DFT results

Crystal	Space group	Functional	Remark	Result
Gd$_{2}$WO$_{6}$	P2$_{1}$2$_{1}$2$_{1}$	HSE	without scattering by spins	lattice thermal conductivity along the a axis at room temperature from the Boltzmann transport equation with HSE06 2.95 W/m-K; HSE06 phonon thermal conductivity in the b direction at room temperature from Boltzmann transport theory 3.01 W/m-K; lattice thermal cond. κ$_{latt}$ ∥ c (T = 300 K, HSE06, Boltzmann eq.) 3.01 W/m-K; directionally averaged lattice thermal conductivity κ$_{L}$ of the isotopically pure crystal at room temperature from the HSE06 phonon BTE 3.00 W/m-K; phonon thermal conductivity in the direction of highest conductivity at room temperature from HSE06 Boltzmann transport calculations 3.01 W/m-K
LiTa$_{3}$O$_{8}$	C2/c	HSE	-	lattice thermal conductivity along the a axis at room temperature from the Boltzmann transport equation with HSE06 2.53 W/m-K; HSE06 phonon thermal conductivity in the b direction at room temperature from Boltzmann transport theory 2.52 W/m-K; lattice thermal cond. κ$_{latt}$ ∥ c (T = 300 K, HSE06, Boltzmann eq.) 3.41 W/m-K; κ-weighted median phonon MFP (HSE06, BTE, 300 K) 17.1 nm; directionally averaged lattice thermal conductivity κ$_{L}$ of the isotopically pure crystal at room temperature from the HSE06 phonon BTE 2.82 W/m-K; Γ$_{4ph}$/Γ$_{total}$ of heat-carrying modes (300 K, BTE, HSE06) 10.5 %
stannite silver zinc tin sulfide	-	HSE	-	lattice thermal conductivity along the a axis at room temperature from the Boltzmann transport equation with HSE06 2.30 W/m-K; HSE06 phonon thermal conductivity in the b direction at room temperature from Boltzmann transport theory 2.30 W/m-K; lattice thermal cond. κ$_{latt}$ ∥ c (T = 300 K, HSE06, Boltzmann eq.) 1.73 W/m-K; κ-weighted median phonon MFP (HSE06, BTE, 300 K) 26.2 nm; directionally averaged lattice thermal conductivity κ$_{L}$ of the isotopically pure crystal at room temperature from the HSE06 phonon BTE 2.13 W/m-K; Γ$_{4ph}$/Γ$_{total}$ of heat-carrying modes (300 K, BTE, HSE06) 28.5 %